Computed values

crystal & method & remark & constant-volume specific heat (harmonic approximation, 100 K) [J/g·K] & constant-volume specific heat (harmonic approximation, 150 K) [J/g·K] & constant-volume specific heat (harmonic approximation, 200 K) [J/g·K] & constant-volume specific heat (harmonic approximation, 250 K) [J/g·K] & constant-volume specific heat (harmonic approximation, 300 K) [J/g·K] & constant-volume specific heat (harmonic approximation, 400 K) [J/g·K] \\
\hline
amorphous Ge18Se82 & r²SCAN+rVV10 & a learned potential made the glass & 0.221 & 0.264 & 0.285 & 0.297 & 0.303 & 0.311 \\